Calculated properties

[r²SCAN] La3Pt2P4 (C2/m): unscreened plasma energy of free electrons = 2.80 eV, least unscreened plasma energy over polarisations = 2.39 eV, lowest plasmon = 14.91 eV, sunlight absorbed by an opaque piece = 51 %, daylight through a 10 nm film = 33 %, width of hyperbolic range = 0.00 eV
[r²SCAN] Zr6RhZn5 (Immm): unscreened plasma energy of free electrons = 2.10 eV, least unscreened plasma energy over polarisations = 1.89 eV, lowest plasmon = 15.01 eV, sunlight absorbed by an opaque piece = 43 %, daylight through a 10 nm film = 21 %, width of hyperbolic range = 0.00 eV